Computed values

## Sc3SbSe2 in Immm, (010) surface
RPBE results
E_ads(N) from RPBE: 0.49 eV